crystal & symmetry & case & functional & direction-averaged surface stress (tensile positive) [N/m] \\
\hline
LaNi$_{2}$P$_{2}$ & #139 & (103) surface, terminated by Ni over P & DFT (r2SCAN) & 0.8 \\
Ba3TiS5 & I4/mcm & (100) surface, ending in Ba over 2 S & r2SCAN+rVV10 & 0.8 \\